{"formula": "MgCdS2", "sg": "P-4m2", "xc": "r2SCAN", "static relative permittivity": 7.5}